* Sr2HfTiO6 [P4/mmm], under 10 GPa pressure: B1WC onset energy of strong light absorption (abs. coeff. 10/μm) 4.618 eV, reflectance (589 nm) 13.02 %, refractive index n (λ = 589 nm) 2.129, k (589 nm) 0.000, refractive index n (λ = 193 nm) 1.920, k (193 nm) 0.653
* Li2PbGeS4 [I-42m]: r2SCAN shifted to the HSE06 gap + spin-orbit coupling calculated onset energy in excess of the band gap E_g 0.06 eV, direct absorption edge (α = 10 μm⁻¹) 2.73 eV, α at 589 nm (direct transitions only) 0.00 per μm, ideal solar cell efficiency for a 0.5 μm thick absorber with direct absorption only 17.3 %
* BiOF [Pnma]: r2SCAN meta-GGA net magnetic moment μ 0.00 μB/atom
* KLi4NbO5 [P-1], F_O defect, on the 2i (0.47, 0.16, 0.78) site: HSE06 hybrid DFT (0/+) CTL above the VBM 4.20 eV, (0/+) CTL below the CBM 1.40 eV
* K2Li4BiSb [Pmm2]: r2SCAN+rVV10 valence-band separation E_v1 − E_v2 0.48 eV
* MnAs4 [C2/m]: r2SCAN meta-GGA elastic modulus c11 89.9 GPa, elastic modulus c12 28.8 GPa, elastic modulus c13 13.3 GPa, elastic modulus c22 80.8 GPa, elastic modulus c23 30.4 GPa, elastic modulus c33 81.1 GPa
* SrAg6Ge2 [P4/mmm]: r2SCAN meta-GGA plasma frequency ω_p 5.32 eV, square root of the mean-square Fermi velocity 8.95 ×10⁵ m/s, resistivity–mean free path product (ρλ) 16.2 ×10⁻¹⁶ Ω m², lowest plasma frequency ω_p 5.28 eV, highest plasma frequency ω_p in any direction 5.39 eV, ρλ product along the best axis 15.9 ×10⁻¹⁶ Ω m²
* Mg3Ga2Sn [P4/mmm]: r2SCAN meta-GGA ρλ along the worst axis 9.60 ×10⁻¹⁶ Ω m²
* Y3Zr3TaN8 [R-3m]: r2SCAN meta-GGA electronic density of states at the Fermi level N(E_F) 0.16 per eV per atom
* AsTeSe2 [P1]: HSE06 + spin-orbit coupling intrinsic conductivity per unit relaxation time (σ/τ) along the best-conducting principal axis at T = 900 K 0.0028 ×10¹⁸ per Ω m s, σ/τ (no doping, second principal direction, T = 900 K) 0.0017 ×10¹⁸ per Ω m s, smallest eigenvalue of the σ/τ tensor at zero doping and 900 K 0.00081 ×10¹⁸ per Ω m s
* Tm2In [P6_3/mmc]: r2SCAN meta-GGA average volume of thulium atoms by Bader partitioning 20.5 Å^3, average volume of indium atoms by Bader partitioning 38.9 Å^3
* Ba2ZnN2 [I4/mmm]: HSE06 + spin-orbit coupling S_a (undoped, 900 K) 143 uV/K, Seebeck coefficient along c at zero doping and T = 600 K -943 uV/K, Seebeck coefficient along c at zero doping and T = 900 K -705 uV/K
* Au2ZnSn [Pmmn]: r2SCAN meta-GGA EFG V_zz (Zn) -3.32 ×10²¹ V/m², EFG asymmetry parameter η at the Zn site 0.74, magnitude of e²qQ/h at the Zn site 9.78 MHz, highest nuclear quadrupole resonance frequency of zinc 2.70 MHz, EFG V_zz (Sn) 8.91 ×10²¹ V/m², EFG asymmetry parameter η at the Sn site 0.17
* WMoIrAg [Pmm2], (010) surface plane, 11.2 Å slab: MACE-MPA-0 (machine-learned potential) surface formation energy 1.87 J/m2
* ZnIn2TeS3 [P1]: r2SCAN+rVV10 (remark: without LO-TO splitting) highest-frequency Γ mode without LO–TO splitting 316 1/cm
* Rb3H2(BH4) [Cmc21]: r2SCAN meta-GGA E_hull 26 meV atom⁻¹, cohesive energy of the solid 2.59 eV/atom, density 2.32 g/cm³